Within r2SCAN, CaZn11 (I41/amd) is found to have a unit cell volume of 745.0 Å³ and a number of formula units Z of 4.

Within B3LYP, Cu8MnAl7O16 (C2/m) is found to have a unit cell volume of 665.0 Å³ and a number of atoms in the cell of 64.

Within r²SCAN+D3(BJ), TaNbAgCl12 (P1) is found to have a unit cell volume of 378.8 Å³ and a number of formula units Z of 1.

LaGe2NbO8 (I-4m2) was studied in SevenNet-0 (machine-learned potential), where its unit cell volume equals 315.0 Å³ and its number of atoms in the cell equals 24.

Within SevenNet-0 (machine-learned potential), pre-perovskite lead titanium oxide (I4/m) is found to have a unit cell volume (40 atoms) of 615.1 Å³ and a volume per atom of 15.38 Å³.

LaRu2Si2B (P4/mmm) was studied in HSE06, where its unit cell volume equals 92.27 Å³ and its number of atoms in the cell equals 6.

Within PBEsol, normal spinel magnesium thioindate is found to have a unit cell volume of 1245 Å³ and a number of atoms in the cell of 56.

zinc-blende SiGe (F-43m) was studied in PBE, where its unit cell volume (8 atoms) equals 175.6 Å³.

platinum(IV) selenide (P-3m1) was studied in r²SCAN+D4, where its unit cell volume equals 64.68 Å³ and its number of atoms in the cell equals 3.

Within PBEsol, Cu2TlAlS4 (I-4) is found to have a unit cell volume (16 atoms) of 317.0 Å³ and a volume per atom of 19.81 Å³.

Within HSE06, Pb2HgSnSe4 (P2/m) is found to have a unit cell volume (8 atoms) of 218.2 Å³ and a volume per atom of 27.28 Å³.

Within PET-OMAD-S (machine-learned potential), InGa3Al2N6 (P3m1) is found to have a unit cell volume (12 atoms) of 140.8 Å³.

Within r2SCAN, SrMgPd2Zn (I-4m2) is found to have a unit cell volume of 207.5 Å³, a number of atoms in the cell of 10 and a volume per atom of 20.75 Å³.

Within HSE06, AgCu3TiS4 (P-43m) is found to have a unit cell volume of 173.1 Å³ and a number of formula units Z of 1.

KLaHfTiO6 (F-43m) was studied in r2SCAN, where its unit cell volume (40 atoms) equals 511.4 Å³.

Within r2SCAN, Sr2MnO2Cl2 (I4/mmm) is found to have a unit cell volume (14 atoms) of 259.6 Å³.

Within PBEsol+D3(BJ), KCuH2 (I-42d) is found to have a unit cell volume (Z = 4) of 193.6 Å³ and a volume per atom of 12.10 Å³.

orthorhombic dicobalt silicide was studied in BLYP, where its unit cell volume equals 134.2 Å³, its number of formula units Z equals 4 and its volume per atom equals 11.18 Å³.

Within PET-OMat-S (machine-learned potential), ZrTi2VO8 (Cmm2) is found to have a unit cell volume (24 atoms) of 268.8 Å³.

Within PBE+U, Cd2CoWO6 (P21/c) is found to have a unit cell volume of 239.8 Å³ and a number of atoms in the cell of 20.

LiNi4O5 (C2/m) was studied in r2SCAN, where its unit cell volume equals 350.8 Å³ and its number of formula units Z equals 4.

Within r2SCAN, CsCd2 (Cmcm) is found to have a unit cell volume of 427.6 Å³ and a number of atoms in the cell of 12.

Within MACE-MPA-0 (machine-learned potential), Co4Pt2Ni (C2/m) is found to have a unit cell volume (14 atoms) of 176.1 Å³.

Within Stillinger-Weber (force field), Cd3ZnSe4 (I-42m) is found to have a unit cell volume of 422.2 Å³ and a number of atoms in the cell of 16.